Task: estimate the DFT-r2SCAN result for orthorhombic YbNaSiO4 [Pnma, #62] (at 300 kelvin).
Answer: third-order anharmonic force in classically sampled thermal configurations as a percent of the harmonic force 15, percentage share of four-phonon interactions in the scattering of heat-conducting phonons 5 and percent of lattice heat conduction due to interband phonon tunneling 5

Task: estimate the r²SCAN+U result for La3MoO6 [R-3] (at 300 K).
Answer: third-order anharmonic force in classically sampled thermal configurations as a percent of the harmonic force 16, percentage share of four-phonon interactions in the scattering of heat-conducting phonons 3 and percent of lattice heat conduction due to interband phonon tunneling 5

Q: What does DFT-r2SCAN give for orthorhombic ScLaO3 (at 300 kelvin)?
A: The third-order anharmonic force in classically sampled thermal configurations as a percent of the harmonic force is 14, the percentage share of four-phonon interactions in the scattering of heat-conducting phonons is 7 and the percent of lattice heat conduction due to interband phonon tunneling is 8.

Q: What does r²SCAN+U give for rhombohedral VCr2AlO6 [R3, #146] (at 600 kelvin)?
A: The third-order anharmonic force in classically sampled thermal configurations as a percent of the harmonic force is 18, the percentage share of four-phonon interactions in the scattering of heat-conducting phonons is 5 and the percent of lattice heat conduction due to interband phonon tunneling is 5.

Q: What does r²SCAN+rVV10 give for tetragonal WCu2Te4 [P-42m, #111] (at 600 kelvin)?
A: The third-order anharmonic force in classically sampled thermal configurations as a percent of the harmonic force is 26, the percentage share of four-phonon interactions in the scattering of heat-conducting phonons is 15 and the percent of lattice heat conduction due to interband phonon tunneling is 4.

Q: What does r²SCAN+rVV10 give for tetragonal SnCa3Te4 [P4/mmm, #123] (at 300 kelvin)?
A: The third-order anharmonic force in classically sampled thermal configurations as a percent of the harmonic force is 23, the percentage share of four-phonon interactions in the scattering of heat-conducting phonons is 23 and the percent of lattice heat conduction due to interband phonon tunneling is 4.

Task: estimate the DFT-r2SCAN result for monoclinic AgSnO5As [C2/c, #15] (at 300 kelvin).
Answer: third-order anharmonic force in classically sampled thermal configurations as a percent of the harmonic force 16, percentage share of four-phonon interactions in the scattering of heat-conducting phonons 19 and percent of lattice heat conduction due to interband phonon tunneling 19

Task: estimate the r²SCAN+rVV10 result for monoclinic ScY2Na3Se6 [C2/m, #12] (at 300 kelvin).
Answer: third-order anharmonic force in classically sampled thermal configurations as a percent of the harmonic force 19, percentage share of four-phonon interactions in the scattering of heat-conducting phonons 11 and percent of lattice heat conduction due to interband phonon tunneling 8

Q: What does r²SCAN+U give for ZrVO4 [C2/m] (at 600 K)?
A: The third-order anharmonic force in classically sampled thermal configurations as a percent of the harmonic force is 21, the percentage share of four-phonon interactions in the scattering of heat-conducting phonons is 21 and the percent of lattice heat conduction due to interband phonon tunneling is 23.

Task: estimate the DFT-r2SCAN result for BaCu(PO4)F [P212121] (at 300 K).
Answer: third-order anharmonic force in classically sampled thermal configurations as a percent of the harmonic force 14, percentage share of four-phonon interactions in the scattering of heat-conducting phonons 10 and percent of lattice heat conduction due to interband phonon tunneling 20

Q: What does r²SCAN+rVV10 give for hexagonal BiNaCs2 [P63/mmc, #194] (at 300 kelvin)?
A: The third-order anharmonic force in classically sampled thermal configurations as a percent of the harmonic force is 25, the percentage share of four-phonon interactions in the scattering of heat-conducting phonons is 18 and the percent of lattice heat conduction due to interband phonon tunneling is 7.

Q: What does DFT-r2SCAN give for hexagonal Li8GeO6 [P63cm, #185] (at 600 kelvin)?
A: The third-order anharmonic force in classically sampled thermal configurations as a percent of the harmonic force is 29, the percentage share of four-phonon interactions in the scattering of heat-conducting phonons is 8 and the percent of lattice heat conduction due to interband phonon tunneling is 29.